compound; symmetry; system; method; average Hubbard interaction ⟨U⟩ by the linear-response (LR) method at the r2SCAN level [eV]; mean linear-response V (metal–ligand, r2SCAN) [eV]
monoclinic Cs2Cr2Cl5F; Cc; element: Cr; r2SCAN+U+V; 5.52; 0.42
alpha-LiFePO4; -; element: Fe; r2SCAN+U+V; 6.58; 0.92
LiCoF4; I41md; element: Co; r2SCAN+U+V; 4.58; 0.85
cubic Cs2NiVI6; Fm-3m; element: Ni; r2SCAN+U+V; 4.57; -0.16
Li3Fe5S8; P-4; element: Fe; r2SCAN+U+V; 5.42; 0.46